Computed values

When InGdPtGe<sub>2</sub> in No. 119 is calculated with MS-PBEl (remark: another spin order may be lower), the magnetic moment is 7.08 μB per formula unit.